DFT results

formula  symmetry  case  method  remark  result  observed
Hf2PbC  P63/mmc  -  DFT-PBEsol  -  density of states within about 0.2 eV of the Fermi level 0.384 states/eV per atom  -
hexagonal AuCuGe$_2$La$_2$  P$\bar{6}$m2  -  DFT-HSE06  -  lowest optical phonon at the zone centre (negative if imaginary) -47.62 cm⁻¹  -
cubic CoHfIrZr  F$\bar{4}$3m  -  DFT-r2SCAN  not the ground state  density of states within about 0.2 eV of the Fermi level 0.478 states/eV per atom; mean Fermi velocity 4.241 10⁵ m/s; spin polarisation near the Fermi level 49.37 %; shear modulus (Hill average) 73.79 GPa; Young's modulus (Hill average) 194.3 GPa; elastic constant C11 273.0 GPa  -
(331) cubic barium chloride surface  Fm$\bar{3}$m  Cl termination above Ba, from the bulk band edges  DFT-HSE06  -  surface ionization energy 7.6 eV  -
monoclinic Al$_3$N$_4$Y  Cm  Al on the Y site, at the defect's most favorable μ limit  r2SCAN with HSE06 band edges  Its formation energy is below zero at every Fermi level, so either the crystal takes up this defect in bulk, or a competing phase that would limit it isn't listed  formation energy with Fermi level at valence band top (charge +2) -2.62 eV; formation energy with Fermi level at valence band top (charge +1) -2.63 eV; formation energy with Fermi level at valence band top (charge 0) -2.12 eV  -
monoclinic AlLa$_3$Zn$_3$  C2/m  -  DFT-r2SCAN  -  absorption of a small sphere in water (400 to 700 nm) 19 μm²/μm³; absorption of a small sphere in water (700 to 1350 nm) 4.6 μm²/μm³  -
rhombohedral antimony(III) telluride  -  -  r2SCAN+rVV10  -  rms displacement along one axis at 298 K (Sb) 0.125 Å; rms displacement along one axis at 298 K (Te) 0.108 Å  -
orthorhombic BaPt$_2$Si  Pmmn  -  MACE-MPA-0 (machine-learned potential)  -  shear modulus (Hill average) 24.82 GPa; Young's modulus (Hill average) 67.53 GPa; Poisson's ratio (Hill average) 0.360; longitudinal speed of sound in a polycrystal 3.389 km/s; transverse speed of sound in a polycrystal 1.584 km/s; elastic Debye temperature 185.9 K  -
Gd2S3-type scandia  -  -  GW (G0W0 from r2SCAN)  -  calculated band gap 4.5 eV  Sc2O3 (cubic, Ia-3): band gap = 6.0 eV
SrCu4Ge2  Cmmm  -  DFT-r2SCAN  -  nearest neighbours (Cu–Ge) 2.41 Å; nearest neighbours (Sr–Ge) 3.27 Å  -
Co2FeSi  Fm-3m  -  r2SCAN+SOC  -  orbital moments (spins along a, Co) 0.036 μB; orbital moments (spins along a, Fe) 0.037 μB  -
monoclinic C$_4$CsF$_9$O$_3$S  P2$_1$  -  r2SCAN+rVV10 and r2SCAN  -  elastic constant (C11) 22.5 GPa; elastic constant (C12) 11.2 GPa; elastic constant (C13) 7.0 GPa; elastic constant (C22) 22.7 GPa; elastic constant (C23) 9.8 GPa; elastic constant (C33) 31.2 GPa  -
Rb2Li4BiSb  Pmm2  -  r2SCAN shifted to the HSE06 gap+SOC  -  refractive index at 589 nm (along a) 3.08; refractive index at 589 nm (along b) 3.09; refractive index at 589 nm (along c) 3.22  -
tetragonal Ag$_2$AsMgS$_4$  I$\bar{4}$  neutral vacant As site, 32 atoms per supercell  DFT (LDA)  -  density of states within about 0.4 eV of the Fermi level 0.310 states/eV per atom  -
monoclinic FeSbSe  P2$_1$/c  Br on the Se site  r2SCAN with HSE06 band edges  -  zero phonon line (hole capture at charge 0) 0.64 eV; relaxation energy (hole capture at charge 0) 0.12 eV; mean phonon energy (hole capture at charge 0) 30 meV; lower bound on the Huang Rhys factor (hole capture at charge 0) 4.2; classical barrier to nonradiative capture (hole capture at charge 0) 0.53 eV; emission peak if radiative (hole capture at charge 0) 0.51 eV  -
tetragonal Be$_2$MnP$_2$  P4$_2$/nmc  -  DFT-r2SCAN  -  shear modulus 42 GPa; Young's modulus 107 GPa  -